* ScTiFe4 in F-43m: r²SCAN (remark: doubtful) formation energy -0.2 eV/atom